Computed values

KSmF4 in Pnma, (001) surface, ending in K over F, from the bulk band edges | DFT (r2SCAN) (remark: 4f levels left out) | surface IP: 7.00 eV
Bi4GeSnTe8, nanosheet | DFT-PBEsol | IP: 4.93 eV